Computed values

| compound | method | full-matrix-element electron mobility [cm²/Vs] |
|---|---|---|
| O3-NaScO₂ | full matrix elements in PBEsol, on HSE06's bands | 32 |